{"formula": "BaNi3Si2", "sg": "C2/m", "xc": "HSE06 hybrid DFT", "calculated band gap [eV]": 0.00}
{"formula": "La5AsTe5", "sg": "C2/m, no. 12", "xc": "r2SCAN+rVV10", "band centre from the Fermi level (filled shells, As 4p) [eV]": -2.62, "electrons per atom (filled shells, Te 5s)": 1.6, "band centre from the Fermi level (filled shells, Te 5s) [eV]": -11.59, "electrons per atom (filled shells, Te 5p)": 4.4, "band centre from the Fermi level (filled shells, Te 5p) [eV]": -3.26}